Computed values

According to HSE06 with spin–orbit coupling, electrons in CaAgSeF [P4/nmm] has a Seebeck coefficient at 600 K (doping 1e+18 per cm³) of -428 μV/K, a Seebeck coefficient at 600 K (doping 1e+19 per cm³) of -237 μV/K and a Seebeck coefficient at 600 K (doping 1e+20 per cm³) of -85 μV/K.
At the HSE06 with spin–orbit coupling level, electrons in Sb₂F₇ [P2₁/m, monoclinic] shows a Seebeck coefficient at 600 K (doping 1e+18 per cm³) of -721 μV/K, a Seebeck coefficient at 600 K (doping 1e+19 per cm³) of -523 μV/K, a Seebeck coefficient at 600 K (doping 1e+20 per cm³) of -325 μV/K and a Seebeck coefficient at 600 K (doping 1e+21 per cm³) of -131 μV/K.
At the HSE06 with spin–orbit coupling level, holes in BaSr₃Sb₂O [I4mm, tetragonal] shows a Seebeck coefficient at 600 K (doping 1e+18 per cm³) of 504 μV/K, a Seebeck coefficient at 600 K (doping 1e+19 per cm³) of 308 μV/K, a Seebeck coefficient at 600 K (doping 1e+20 per cm³) of 130 μV/K and a Seebeck coefficient at 600 K (doping 1e+21 per cm³) of 43 μV/K.
According to HSE06 with spin–orbit coupling, electrons in NaCa₄(BO₃)₃ [Ama2, orthorhombic] has a Seebeck coefficient at 600 K (doping 1e+18 per cm³) of -509 μV/K, a Seebeck coefficient at 600 K (doping 1e+19 per cm³) of -313 μV/K and a Seebeck coefficient at 600 K (doping 1e+20 per cm³) of -136 μV/K.
According to HSE06 with spin–orbit coupling, electrons in Y₃Ag₃TiS₈ [R3̄m, rhombohedral] has a Seebeck coefficient at 600 K (doping 1e+18 per cm³) of -772 μV/K, a Seebeck coefficient at 600 K (doping 1e+19 per cm³) of -573 μV/K, a Seebeck coefficient at 600 K (doping 1e+20 per cm³) of -375 μV/K and a Seebeck coefficient at 600 K (doping 1e+21 per cm³) of -178 μV/K.
At the HSE06 with spin–orbit coupling level, electrons in RhIn₃ [P4₂/mnm, tetragonal] shows a Seebeck coefficient at 600 K (doping 1e+18 per cm³) of -4 μV/K, a Seebeck coefficient at 600 K (doping 1e+19 per cm³) of -4 μV/K, a Seebeck coefficient at 600 K (doping 1e+20 per cm³) of -4 μV/K and a Seebeck coefficient at 600 K (doping 1e+21 per cm³) of -4 μV/K.
According to r²SCAN with spin–orbit coupling, electrons in Ca₄Bi₆O₁₃ [Amm2, orthorhombic] has a Seebeck coefficient at 600 K (doping 1e+18 per cm³) of -604 μV/K, a Seebeck coefficient at 600 K (doping 1e+19 per cm³) of -405 μV/K, a Seebeck coefficient at 600 K (doping 1e+20 per cm³) of -208 μV/K and a Seebeck coefficient at 600 K (doping 1e+21 per cm³) of -40 μV/K.
According to HSE06 with spin–orbit coupling, electrons in YPSe₃S [P1̄, triclinic] has a Seebeck coefficient at 600 K (doping 1e+18 per cm³) of -629 μV/K, a Seebeck coefficient at 600 K (doping 1e+19 per cm³) of -431 μV/K, a Seebeck coefficient at 600 K (doping 1e+20 per cm³) of -238 μV/K and a Seebeck coefficient at 600 K (doping 1e+21 per cm³) of -82 μV/K.
At the HSE06 with spin–orbit coupling level, electrons in lithium zinc germanate (Li₂ZnGeO₄) [Pmn2₁, orthorhombic] shows a Seebeck coefficient at 600 K (doping 1e+18 per cm³) of -467 μV/K, a Seebeck coefficient at 600 K (doping 1e+19 per cm³) of -272 μV/K and a Seebeck coefficient at 600 K (doping 1e+20 per cm³) of -106 μV/K.
At the r²SCAN with spin–orbit coupling level, electrons in LiAgV₂O₄F₄ [P2/c, monoclinic] (remark: The electrons are so heavy that they may hop rather than move in bands, which the calculation assumes) shows a Seebeck coefficient at 600 K (doping 1e+18 per cm³) of -857 μV/K, a Seebeck coefficient at 600 K (doping 1e+19 per cm³) of -658 μV/K, a Seebeck coefficient at 600 K (doping 1e+20 per cm³) of -460 μV/K and a Seebeck coefficient at 600 K (doping 1e+21 per cm³) of -258 μV/K.
According to HSE06 with spin–orbit coupling, electrons in potassium hexafluorotitanate (K₂TiF₆) [P3̄m1, trigonal] (remark: The electrons are so heavy that they may hop rather than move in bands, which the calculation assumes) has a Seebeck coefficient at 600 K (doping 1e+18 per cm³) of -915 μV/K, a Seebeck coefficient at 600 K (doping 1e+19 per cm³) of -717 μV/K, a Seebeck coefficient at 600 K (doping 1e+20 per cm³) of -518 μV/K and a Seebeck coefficient at 600 K (doping 1e+21 per cm³) of -319 μV/K.
At the r²SCAN with spin–orbit coupling level, holes in Sr2PO3N [Pnma] shows a Seebeck coefficient at 600 K (doping 1e+18 per cm³) of 714 μV/K, a Seebeck coefficient at 600 K (doping 1e+19 per cm³) of 516 μV/K, a Seebeck coefficient at 600 K (doping 1e+20 per cm³) of 317 μV/K and a Seebeck coefficient at 600 K (doping 1e+21 per cm³) of 122 μV/K.
At the HSE06 with spin–orbit coupling level, electrons in MgHg2S3 [Cmc21] shows a Seebeck coefficient at 600 K (doping 1e+18 per cm³) of -362 μV/K, a Seebeck coefficient at 600 K (doping 1e+19 per cm³) of -178 μV/K and a Seebeck coefficient at 600 K (doping 1e+20 per cm³) of -56 μV/K.
At the HSE06 with spin–orbit coupling level, holes in antimony trisulfide (Sb₂S₃) [R3̄m, rhombohedral] shows a Seebeck coefficient at 600 K (doping 1e+18 per cm³) of 633 μV/K, a Seebeck coefficient at 600 K (doping 1e+19 per cm³) of 441 μV/K, a Seebeck coefficient at 600 K (doping 1e+20 per cm³) of 264 μV/K and a Seebeck coefficient at 600 K (doping 1e+21 per cm³) of 117 μV/K.
According to HSE06 with spin–orbit coupling, holes in BaBiO₂(NO₃) [Cm, monoclinic] has a Seebeck coefficient at 600 K (doping 1e+18 per cm³) of 696 μV/K, a Seebeck coefficient at 600 K (doping 1e+19 per cm³) of 498 μV/K, a Seebeck coefficient at 600 K (doping 1e+20 per cm³) of 302 μV/K and a Seebeck coefficient at 600 K (doping 1e+21 per cm³) of 121 μV/K.
According to r²SCAN with spin–orbit coupling, holes in BaSe₂S [P4̄2₁m, tetragonal] (remark: The undoped crystal's own electrons and holes change the coefficient by 10 μV/K or more up to 10¹⁸ per cm³ at 900 K, and the second set's often at heavier doping and lower temperature too. Those values hang on the gap, and on giving electrons and holes the same relaxation time. r2SCAN usually makes a gap too narrow. HSE06 gives these bands a gap of 1.86 eV) has a Seebeck coefficient at 600 K (doping 1e+18 per cm³) of 763 μV/K, a Seebeck coefficient at 600 K (doping 1e+19 per cm³) of 565 μV/K, a Seebeck coefficient at 600 K (doping 1e+20 per cm³) of 372 μV/K and a Seebeck coefficient at 600 K (doping 1e+21 per cm³) of 198 μV/K.